Simulation summary

With DFT-r2SCAN, we obtain for Sr2La2CoW2O12 (R-3m) a unit cell volume (hexagonal axes, 57 atoms) of 723.4 Å³ and a volume per atom of 12.69 Å³.
Calculations on RDP (RbH2PO4) (I-42d) with PBE+D3 yield a unit cell volume (32 atoms) of 418.6 Å³.
Calculations on tetragonal ordered LiBa0.5Sr0.5Sb (P-4m2) with DFT-r2SCAN yield a unit cell volume (6 atoms) of 217.7 Å³.
Calculations on trigonal Tl2Te (P-3m1) with PET-OMat-S (machine-learned potential) yield a unit cell volume of 117.2 Å³ and a number of formula units Z of 1.
Calculations on orthorhombic WRa3N4 (Pbca) with DFT-r2SCAN yield a unit cell volume (Z = 8) of 1493 Å³.
Calculations on delta2-MoN with DFT-PBE yield a unit cell volume (Z = 2) of 40.16 Å³.
With DFT (LDA), we obtain for hexagonal ordered TiRuAs0.5P0.5 (P-6) a unit cell volume (18 atoms) of 249.0 Å³.
Calculations on rhombohedral HgMg3Se4 (R-3m) with DFT-PBEsol yield a unit cell volume (hexagonal axes) of 505.6 Å³ and a number of formula units Z of 3.
Calculations on rhombohedral NiCo3Ru (R3m) with PET-OMat-S (machine-learned potential) yield a unit cell volume (hexagonal axes) of 174.3 Å³, a number of atoms in the cell of 15 and a volume per atom of 11.62 Å³.
Calculations on orthorhombic SnSi11 (Pmm2) with GFN1-xTB (tight binding) yield a unit cell volume of 271.6 Å³, a number of atoms in the cell of 12 and a volume per atom of 22.63 Å³.
Calculations on monoclinic NbMg2N3 (C2/c) with DFT-r2SCAN yield a unit cell volume (24 atoms) of 293.2 Å³.
Calculations on triclinic GaNiF7 (P-1) with r2SCAN+rVV10 yield a unit cell volume of 196.6 Å³ and a number of atoms in the cell of 18.
With DFT-PBEsol, we obtain for Pt2Pd5 (C2/m) a unit cell volume of 204.8 Å³ and a number of atoms in the cell of 14.
With GFN1-xTB (tight binding), we obtain for orthorhombic Ga4N3P (Imm2) a unit cell volume of 245.9 Å³, a number of formula units Z of 2 and a volume per atom of 15.37 Å³.
Calculations on rhombohedral ordered Cd0.75Zn0.25Te0.75S0.25 (R3m) with DFT-PBEsol yield a unit cell volume (hexagonal axes) of 721.1 Å³ and a number of atoms in the cell of 24.
With PET-MAD-S 1.6 (machine-learned potential), we obtain for rhombohedral ZnHgSTe (R3m) a unit cell volume (hexagonal axes) of 326.3 Å³ and a number of formula units Z of 3.
Calculations on CrC6O6 (Pnma) with DFT-r2SCAN yield a unit cell volume (52 atoms) of 808.6 Å³ and a volume per atom of 15.55 Å³.
With rev-vdW-DF2, we obtain for tetragonal Pd5Ge2Si3 (P4/mmm) a unit cell volume of 151.4 Å³ and a number of formula units Z of 1.
With DFT-r2SCAN, we obtain for tetragonal NbTi3CN3 (P4mm) a unit cell volume (Z = 1) of 79.84 Å³.
Calculations on orthorhombic GaAl2N3 (Cmc2_1) with DFT-PBEsol yield a unit cell volume of 258.3 Å³, a number of atoms in the cell of 24 and a volume per atom of 10.76 Å³.
Calculations on hexagonal SnSc2 (P-62m) with DFT-r2SCAN yield a unit cell volume (9 atoms) of 217.1 Å³.
Calculations on rhombohedral InLiI4 (R-3m) with PBE+D3(BJ) yield a unit cell volume (hexagonal axes, 36 atoms) of 1160 Å³.
Calculations on hexagonal PbGaEu (P6_3/mmc) with SevenNet-0 (machine-learned potential) yield a unit cell volume of 347.4 Å³ and a number of formula units Z of 4.
With DFT-r2SCAN, we obtain for NaPd4Si4 (I422) a unit cell volume (18 atoms) of 314.1 Å³.
With DFT-r2SCAN, we obtain for Pd5Ag2CuAuSn3 (Cm) a unit cell volume (Z = 2) of 404.4 Å³.
With DFT-r2SCAN, we obtain for monoclinic InY2Li3F12 (C2/c) a unit cell volume (Z = 4) of 833.0 Å³ and a volume per atom of 11.57 Å³.
Calculations on SrSnS3 (P63mc) with MACE-MPA-0 (machine-learned potential) yield a unit cell volume (10 atoms) of 265.0 Å³ and a volume per atom of 26.50 Å³.
With DFT-PBEsol, we obtain for Hg2Cd3S3Te2 (R3m) a unit cell volume (hexagonal axes, 30 atoms) of 854.3 Å³ and a volume per atom of 28.48 Å³.
Calculations on tetragonal PbCu2Mg3 (P4/mmm) with DFT-HSE06 yield a unit cell volume (Z = 1) of 115.4 Å³.
With DFT-r2SCAN, we obtain for orthorhombic AlBa3As3 (Cmce) a unit cell volume of 1844 Å³, a number of formula units Z of 8 and a volume per atom of 32.93 Å³.
Calculations on tetragonal Hg2SiS4 (I-42m) with DFT-HSE06 yield a unit cell volume of 349.6 Å³ and a number of atoms in the cell of 14.
With SCAN, we obtain for cubic ZrAg3NaSe4 (P-43m) a unit cell volume (Z = 1) of 247.2 Å³ and a volume per atom of 27.47 Å³.